First-principles data

Formula; Symmetry; Case; Theory; Remark; Lattice thermal conductivity within one 100 nm grain (a) [W/(m K)]; Lattice thermal conductivity within one 100 nm grain (b) [W/(m K)]; Lattice thermal conductivity within one 100 nm grain (c) [W/(m K)]
MgRh₂IrO₆; No. 146; absolute temperature 600 K; DFT-r2SCAN; -; 6.2; 6.2; 5.8
ScSiTe₃; No. 162; absolute temperature 600 K; r2SCAN+rVV10; -; 2.3; 2.3; 0.46
SnSi2S6; C2/c; at 600 K; DFT-r2SCAN; -; 1.1; 1.0; 1.0
SrMgGe₂O₆; No. 15; absolute temperature 300 K; DFT-r2SCAN; -; 3.5; 3.1; 4.0
CaMgSn; P4/nmm; at 600 K; DFT-r2SCAN; -; 1.8; 1.8; 1.3
Ba3EuRu2O9; P63/mmc; at 300 K; DFT-r2SCAN; -; 1.1; 1.1; 1.1
chernovite-(Y) (YAsO₄); -; absolute temperature 600 K; DFT-r2SCAN; -; 4.2; 4.2; 6.8
KMgP; P4/nmm; at 600 K; DFT-r2SCAN; -; 2.4; 2.4; 0.86
MnSc2ZrS6; R3; at 300 K; DFT-r2SCAN; -; 1.9; 1.9; 2.2
Ba3Zr2S7; P42/mnm; at 300 K; r2SCAN+rVV10; -; 1.2; 1.2; 0.58
Ba₂MgBiAs; No. 36; absolute temperature 300 K; r2SCAN+rVV10; -; 2.0; 0.75; 1.3
delta′-Ti₂N; No. 141; absolute temperature 600 K; DFT-r2SCAN; "metallic, and in good metals electrons carry most of the heat; by r2SCAN, their part is 19 W/(m K) at 300 K; the lattice part leaves out scattering by electrons, so may be too high"; 15; 15; 11
Mg₅CoO₆; No. 12; absolute temperature 300 K; r2SCAN+U; -; 14; 12; 13
Sr₃Ga₂Sb₄; No. 15; absolute temperature 300 K; r2SCAN+rVV10; -; 0.96; 1.1; 0.85
NiPtGeO₆; No. 163; absolute temperature 600 K; r2SCAN+U; "metallic, and in good metals electrons carry most of the heat; the lattice part leaves out scattering by electrons, so may be too high"; 4.8; 4.8; 2.8
AgZn₂AlTe₄; No. 121; absolute temperature 300 K; r2SCAN+rVV10; -; 2.3; 2.3; 1.9